Q: What does hybrid DFT (HSE06) give for CuBe₂AlSe₄ (I4̄)?
A: The unit-cell volume is 308.5 Å³, the number of atoms in the cell is 16 and the volume per atom is 19.28 Å³.

Task: estimate the PET-OMAD-S (machine-learned potential) result for CdZn₃SeTe₃ (R3m).
Answer: unit cell volume (hexagonal axes, 24 atoms) 672.1 Å³

Q: What does DFT (PBEsol) give for Hf2Sb (I4/mmm)?
A: The cell volume V is 126.6 Å³ and the number of atoms in the cell is 6.

Q: What does DFT (r2SCAN) give for SrPt5 (P6/mmm)?
A: The cell volume (6 atoms) is 112.1 Å³ and the volume per atom is 18.69 Å³.

Q: What does DFT (r2SCAN) give for Zr2Ir2Zn (Immm)?
A: The conventional cell volume is 178.8 Å³, the number of atoms in the cell is 10 and the volume per atom is 17.88 Å³.

Q: What does DFT (r2SCAN) give for MgNiZnSn (F4̄3m)?
A: The unit cell volume (16 atoms) is 257.6 Å³.

Task: estimate the r2SCAN+rVV10 result for SnGeP₄Te₈ (C2/m).
Answer: cell volume V 752.5 Å³, number of atoms in the cell 28 and volume per atom 26.88 Å³

Task: estimate the DFT (PBEsol) result for Ag4NpO5 (I4/m).
Answer: volume of the unit cell (20 atoms) 282.6 Å³ and volume per atom 14.13 Å³

Q: What does DFT (r2SCAN) give for InGa₃As₂SbP (Pm)?
A: The unit cell volume is 200.4 Å³ and the number of formula units Z is 1.

Q: What does DFT (r2SCAN) give for BaV4C4 (Cmcm)?
A: The cell volume is 533.5 Å³ and the number of atoms in the cell is 36.

Q: What does hybrid DFT (HSE06) give for Ag₂CdGeS₃Te (Pm)?
A: The volume of the unit cell is 406.5 Å³, the number of atoms in the cell is 16 and the volume per atom is 25.41 Å³.

Q: What does DFT (PBEsol) give for CsLiSO4 (F-43m)?
A: The cell volume is 471.2 Å³, the number of formula units Z is 4 and the volume per atom is 16.83 Å³.

Q: What does DFT (PBE) give for LiCrF₄ (P2/c)?
A: The volume of the conventional unit cell is 133.6 Å³ and the number of atoms in the cell is 12.

Q: What does DFT (r2SCAN) give for Ru₂Co₂Cu (I4mm) (remark: doubtful)?
A: The cell volume V is 121.8 Å³, the number of atoms in the cell is 10 and the volume per atom is 12.18 Å³.

Task: estimate the MACE-MPA-0 (machine-learned potential) result for KNaNb2S6 (Cm).
Answer: unit-cell volume (20 atoms) 470.5 Å³

Q: What does HSE06+D3 give for mercuric chloride (Pnma)?
A: The unit cell volume (Z = 4) is 324.7 Å³ and the volume per atom is 27.06 Å³.

Q: What does DFT (r2SCAN) give for lithium strontium orthosilicate (P3₁21)?
A: The cell volume V (Z = 3) is 270.7 Å³.

Q: What does DFT (r2SCAN) give for Ag₃ZnCr₈Se₁₆ (R3m)?
A: The unit cell volume (hexagonal axes, Z = 3) is 1807 Å³ and the volume per atom is 21.51 Å³.

Q: What does MACE-MPA-0 (machine-learned potential) give for Sr3In3Ge2NbO14 (P321)?
A: The cell volume (Z = 1) is 357.0 Å³ and the volume per atom is 15.52 Å³.

Q: What does PW91 give for TaSi (Cmmm)?
A: The unit cell volume (4 atoms) is 63.81 Å³ and the volume per atom is 15.95 Å³.

Task: estimate the DFT (PBEsol) result for AgCl (P63/mmc).
Answer: unit-cell volume 79.75 Å³ and number of formula units Z 2

Task: estimate the PET-MAD-S 1.6 (machine-learned potential) result for Ti8PbGe3 (Imm2).
Answer: unit-cell volume (Z = 2) 397.9 Å³ and volume per atom 16.58 Å³

Q: What does DFT (r2SCAN) give for ThVO₄F (P2₁/c)?
A: The volume of the unit cell (28 atoms) is 402.9 Å³ and the volume per atom is 14.39 Å³.

Q: What does DFT (PBE) give for ordered Ta₀.₅Nb₀.₅N (P6̄)?
A: The volume of the conventional unit cell is 137.7 Å³, the number of atoms in the cell is 12 and the volume per atom is 11.48 Å³.

Q: What does SevenNet-l3i5 (machine-learned potential) give for CdSn5Te5S (Cm)?
A: The cell volume V (24 atoms) is 751.5 Å³.

Q: What does DFT (PBEsol) give for cubic lutetium dihydride?
A: The volume of the conventional unit cell (12 atoms) is 121.9 Å³.

Q: What does DFT (r2SCAN) give for ZrNi5As (P4/mmm)?
A: The volume of the conventional unit cell (Z = 1) is 91.54 Å³ and the volume per atom is 13.08 Å³.

Q: What does rev-vdW-DF2 give for arsenic telluride (Pnma) (remark: doubtful: it relaxed to a cell whose proportions differ from the given one's by over 8%)?
A: The volume of the unit cell is 597.7 Å³, the number of atoms in the cell is 20 and the volume per atom is 29.89 Å³.

Task: estimate the PBE+D3 result for LaZrTaO₆ (P312).
Answer: cell volume V (Z = 1) 129.4 Å³

Task: estimate the DFT (r2SCAN) result for BiCuO(AsO4) (P-1).
Answer: cell volume 220.0 Å³ and number of formula units Z 2

Task: estimate the DFT (r2SCAN) result for Ca₂Pt₄GaGe₃ (P4̄m2).
Answer: unit cell volume 186.3 Å³, number of formula units Z 1 and volume per atom 18.63 Å³

Q: What does SevenNet-0 (machine-learned potential) give for Ta₂WSi₆ (C222)?
A: The unit cell volume (Z = 2) is 258.0 Å³.